Calculated properties

Compound  Theory  Remark  ε$_s$
non-crystalline Se$_{0.79}$Ge$_{0.16}$Ga$_{0.05}$  r2SCAN meta-GGA  a learned potential made the glass  10.048